Simulation summary

| formula | symmetry | system | functional | result | measured |
|---|---|---|---|---|---|
| bismuth selenide Bi2Se3 | P-3m1, No. 164 | - | DFT-HSE06 | clamped-ion dielectric permittivity ε(∞) 13.5; optical index n 3.68; optical anisotropy Δn 0.985; below-gap reflectance 0.328; electronic dipole polarizability 28.5 Å³ per formula unit | Bi2Se3 (R-3m): electronic permittivity = 29 (in the basal plane, 298 K, from oscillator fit, free-carrier term separated, infrared reflectance) |
| La-Mg-Ir compound LaMg4Ir | Pmma, No. 51 | - | DFT-r2SCAN | C11 59.3 GPa; C12 49.2 GPa; C13 35.1 GPa; C22 79.6 GPa; C23 34.5 GPa; C33 91.5 GPa | - |
| PbZr3O4F6 | Fm-3m | - | DFT-r2SCAN | oxygen electric field gradient (EFG) asymmetry parameter 0.00; magnitude of the O quadrupole coupling constant 0.673 MHz; frequency of the uppermost O NQR line 0.202 MHz; principal component of the electric field gradient at the fluorine site 8.40 ×10²¹ V/m²; fluorine electric field gradient (EFG) asymmetry parameter 0.08 | - |
| MoBr4 | C2/m | neutral Br vacancy (site 1 of 3), 30-atom cell | PBEsol+DMFT | largest long-lived d-shell local moment in the paramagnetic state 2.447 Bohr magnetons; highest instantaneous on-site magnetic moment of the d electrons 2.775 Bohr magnetons | - |